Within PBEsol, monoclinic Ca2MgCd3Sb4 in Cm is found to have a mean distance from Mg to its 4 nearest neighbours of 2.866 Å and a mean distance from Cd to its 4 nearest neighbours of 2.886 Å.